crystal, symmetry, case, functional, result
C6H2Cl3I, P21/c, -, r²SCAN+rVV10, mean Bader atomic volume of carbon 10.0 Å3; mean Bader atomic volume of hydrogen 6.1 Å3; mean Bader atomic volume of iodine 41.3 Å3; mean Bader atomic volume of chlorine 29.3 Å3
β-molybdenum disilicide, -, C_Si center, r²SCAN with HSE06 band edges, transition level (2-/4-) above E_v 0.48 eV; transition level (2-/4-) below E_c 0.06 eV